DFT (r2SCAN) run on KCeNiS₃ (space group #63) finished: Ce atomic magnetic moment μ(Ce) = -0.26 μ_B, Ni atomic magnetic moment μ(Ni) = 0.96 μ_B
r2SCAN with HSE06 band edges run on GaAl2As3 (space group Cc), As on Al's site, site 4a at 0.5 0.08 0.5 finished: ZPL position for hole capture by a center of charge 0 = 1.05 eV, reorganization energy for hole capture by the q = 0 defect = 0.13 eV, mean phonon energy Eph for capture of a hole by the 0 charge state = 28 meV, lower-bound Huang-Rhys factor for capture of a hole by the defect with charge 0 = 4.7, ΔEb (classical, nonradiative hole capture, q = 0) = 1.57 eV, PL band maximum ħω_max for radiative capture of a VBM hole in charge state 0 = 0.91 eV
r2SCAN+rVV10 with HSE06 band edges run on AgIn3P2Te2 (space group P-4m2), Te on P's site, in the growth that favours it most finished: formation energy at the VBM for charge state +1 = -0.06 eV, formation energy at the VBM for charge state 0 = 0.66 eV
r2SCAN+SOC run on VSn2PtS8 (space group P2/m) finished: net spin moment = 0.09 μB/atom
r2SCAN+rVV10 run on GeBrF₃ (space group #36), (111) surface plane finished: surface energy σ = 0.10 J m⁻²
hybrid DFT (HSE06) run on Ba₂La₂Cu₂Ti₂O₁₁ (space group #123) finished: computed smallest direct band-gap energy Eg,dir = 3.28 eV
r2SCAN+rVV10 run on Sm₄(HO₂)(SeO₄)₄(OH)₃·4H₂O (space group #1) finished: formation energy = -1.60 eV atom⁻¹
DFT (r2SCAN) run on Ca2Ni4CuGe3 (space group P-4m2) (remark: metallic, and in good metals electrons carry most of the heat) finished: K/μ = 3.17, P-wave velocity VP = 4.98 km s⁻¹, transverse elastic wave velocity vt = 2.35 km s⁻¹, vm = 2.64 km s⁻¹, θ_Debye = 313 K, amorphous limit of the lattice thermal conductivity = 0.85 W/mK